First-principles data

DFT (PBEsol) run on NbAu₄ (No. 69) (remark: doubtful: it relaxed to a cell whose proportions differ from the given one's by over 8%) finished: cell volume (20 atoms) = 340.0 Å³
rSCAN run on NiOs₃Al₄ (No. 229) finished: cell volume V (16 atoms) = 210.0 Å³
r2SCAN meta-GGA run on Gd₄Ga₂O₉ (No. 14) finished: conventional cell volume (Z = 4) = 868.8 Å³
PET-OMAD-S+D3(BJ) (machine-learned potential) run on hafnia (No. 137) finished: volume of the unit cell = 63.97 Å³, number of atoms in the cell = 6, volume per atom = 10.66 Å³
HSE06 hybrid DFT run on La₄HfTi₂O₁₂ (No. 148) finished: unit cell volume (hexagonal axes, Z = 3) = 722.9 Å³
MACE-MPA-0 (machine-learned potential) run on Li₄BaSe₂I₂ (No. 123) finished: cell volume (Z = 1) = 277.3 Å³
HSE06 hybrid DFT run on ZrAuZn2 (Cmcm) finished: cell volume (Z = 4) = 274.7 Å³
r2SCAN meta-GGA run on GeIrO₄ (No. 65) finished: unit cell volume = 121.1 Å³, number of formula units Z = 2